Calculations on CaMg₁₁Pd (space group C2/m, monoclinic) with r2SCAN yield a ΔE_hull of 25 meV per atom, a cohesive energy (E_coh) of 2.06 eV/atom, a density of states at the Fermi energy of 0.54 per eV per atom, an unrenormalized Sommerfeld coefficient γ_0 of 16.5 mJ/(mol K²) and a mass density of 2.32 g/cc.

Calculations on Ag₅Ba₆Ge (space group Immm, orthorhombic) with r2SCAN yield a ΔE_hull of 59 meV per atom, a cohesive energy (E_coh) of 2.84 eV/atom, a density of states at the Fermi energy of 0.78 per eV per atom, an unrenormalized Sommerfeld coefficient γ_0 of 22.1 mJ/(mol K²) and a mass density of 5.87 g/cc.

With r2SCAN, we obtain for TiZn₁₇Zr (space group R3m, rhombohedral) a ΔE_hull of 25 meV per atom, a cohesive energy (E_coh) of 1.99 eV/atom, a density of states at the Fermi energy of 0.30 per eV per atom, an unrenormalized Sommerfeld coefficient γ_0 of 13.3 mJ/(mol K²) and a mass density of 7.50 g/cc.

With r2SCAN, we obtain for Al₅MgSc₂ (space group Amm2, orthorhombic) a ΔE_hull of 71 meV per atom, a cohesive energy (E_coh) of 3.83 eV/atom, a density of states at the Fermi energy of 0.32 per eV per atom, an unrenormalized Sommerfeld coefficient γ_0 of 6.08 mJ/(mol K²) and a mass density of 2.90 g/cc.

Calculations on SmRh3B (space group Pm-3m) with r2SCAN yield a ΔE_hull of 0.0 meV per atom, a density of states at the Fermi energy of 0.57 per eV per atom, an unrenormalized Sommerfeld coefficient γ_0 of 6.70 mJ/(mol K²), a mass density of 10.5 g/cc and a M_tot (excl. 4f) of 0.58 μB per formula unit.

With r2SCAN, we obtain for Au₁₂CuPd₃ (space group P4/mmm, tetragonal) a ΔE_hull of 9 meV per atom, a cohesive energy (E_coh) of 3.65 eV/atom, a density of states at the Fermi energy of 0.35 per eV per atom, an unrenormalized Sommerfeld coefficient γ_0 of 13.0 mJ/(mol K²), a mass density of 17.11 g/cc and an energy of formation including the spin-orbit interaction of -0.078 eV/atom.

With r2SCAN+rVV10, we obtain for GeHg₂Po₄ (space group I4̄, tetragonal) a ΔE_hull of 25 meV per atom, a cohesive energy (E_coh) of 2.20 eV/atom, a density of states at the Fermi energy of 0.007 per eV per atom, an unrenormalized Sommerfeld coefficient γ_0 of 0.119 mJ/(mol K²), a mass density of 8.84 g/cc and an energy of formation including the spin-orbit interaction of 0.022 eV/atom.

With r2SCAN, we obtain for C₂GaSSc₄ (space group P6̄m2, hexagonal) a ΔE_hull of 52 meV per atom, a cohesive energy (E_coh) of 5.71 eV/atom, a density of states at the Fermi energy of 0.33 per eV per atom, an unrenormalized Sommerfeld coefficient γ_0 of 6.24 mJ/(mol K²) and a mass density of 3.86 g/cc.

With r2SCAN, we obtain for Fe₃MoTa₄ (space group Pmmm, orthorhombic) a ΔE_hull of 60 meV per atom, a cohesive energy (E_coh) of 6.49 eV/atom, a density of states at the Fermi energy of 0.66 per eV per atom, an unrenormalized Sommerfeld coefficient γ_0 of 12.40 mJ/(mol K²), a mass density of 13.72 g/cc and an energy of formation including the spin-orbit interaction of -0.072 eV/atom.

Calculations on GaHf₄Ni₁₅ (space group P4/mmm, tetragonal) with r2SCAN yield a ΔE_hull of 13 meV per atom, a cohesive energy (E_coh) of 5.35 eV/atom, a density of states at the Fermi energy of 0.24 per eV per atom, an unrenormalized Sommerfeld coefficient γ_0 of 11.4 mJ/(mol K²), a mass density of 11.26 g/cc and an energy of formation including the spin-orbit interaction of -0.448 eV/atom.

Calculations on La4IrPtSe2 (space group P2/m) with r2SCAN+rVV10 yield a ΔE_hull of 43 meV per atom, a cohesive energy (E_coh) of 6.10 eV/atom, a density of states at the Fermi energy of 0.70 per eV per atom, an unrenormalized Sommerfeld coefficient γ_0 of 13.20 mJ/(mol K²), a mass density of 8.21 g/cc and an energy of formation including the spin-orbit interaction of -1.577 eV/atom.

With r2SCAN, we obtain for Au₂CaGa₂Mg (space group P3̄m1, trigonal) a ΔE_hull of 1 meV per atom, a cohesive energy (E_coh) of 3.35 eV/atom, a density of states at the Fermi energy of 0.34 per eV per atom, an unrenormalized Sommerfeld coefficient γ_0 of 4.86 mJ/(mol K²), a mass density of 8.25 g/cc and an energy of formation including the spin-orbit interaction of -0.647 eV/atom.

Calculations on SnTe₈V₄ (space group F4̄3m, cubic) with r2SCAN+rVV10 yield a ΔE_hull of 49 meV per atom, a cohesive energy (E_coh) of 3.80 eV/atom, a density of states at the Fermi energy of 0.38 per eV per atom, an unrenormalized Sommerfeld coefficient γ_0 of 11.8 mJ/(mol K²), a mass density of 6.20 g/cc and an energy of formation including the spin-orbit interaction of -0.465 eV/atom.

With r2SCAN, we obtain for Fe₅Mn₂V (space group I4/mmm, tetragonal) a ΔE_hull of 125 meV per atom, a cohesive energy (E_coh) of 4.26 eV/atom, a density of states at the Fermi energy of 0.71 per eV per atom, an unrenormalized Sommerfeld coefficient γ_0 of 13.44 mJ/(mol K²) and a mass density of 7.39 g/cc.

Calculations on Ag₂Cl₃ (space group C2/c, monoclinic) with r2SCAN+rVV10 yield a ΔE_hull of 6 meV per atom, a cohesive energy (E_coh) of 2.69 eV/atom, a density of states at the Fermi energy of 0.58 per eV per atom, an unrenormalized Sommerfeld coefficient γ_0 of 6.85 mJ/(mol K²) and a mass density of 4.78 g/cc.

Calculations on Ge₃Pd₄Sr₂Zn (space group P4̄m2, tetragonal) with r2SCAN yield a ΔE_hull of 20 meV per atom, a cohesive energy (E_coh) of 4.02 eV/atom, a density of states at the Fermi energy of 0.51 per eV per atom, an unrenormalized Sommerfeld coefficient γ_0 of 11.9 mJ/(mol K²) and a mass density of 7.45 g/cc.